First-principles data

Formula & Space group & Method & Result \\
\hline
Pd5PtAu6 & Immm & r2SCAN & energy above hull 34 meV/atom; cohesive energy 3.96 eV/atom; states at Fermi level 0.48 per eV per atom; unenhanced Sommerfeld coefficient 13.7 mJ/(mol K²); density 16.33 g/cm³; formation energy with spin-orbit coupling -0.077 eV/atom \\
PtCa$_3$Sr & Cmmm & r2SCAN & energy above hull 33 meV/atom; cohesive energy 3.23 eV/atom; states at Fermi level 0.68 per eV per atom; unenhanced Sommerfeld coefficient 8.05 mJ/(mol K²); density 3.79 g/cm³; formation energy with spin-orbit coupling -0.465 eV/atom \\
CrCuNaSe$_3$ & P2$_1$/m & r2SCAN & energy above hull 37 meV/atom; cohesive energy 3.44 eV/atom; states at Fermi level 0.28 per eV per atom; unenhanced Sommerfeld coefficient 4.02 mJ/(mol K²); density 4.99 g/cm³ \\
Sn$_2$InMg$_2$ & Cmmm & r2SCAN & energy above hull 121 meV/atom; cohesive energy 2.50 eV/atom; states at Fermi level 0.39 per eV per atom; unenhanced Sommerfeld coefficient 4.60 mJ/(mol K²); density 5.19 g/cm³; formation energy with spin-orbit coupling -0.036 eV/atom \\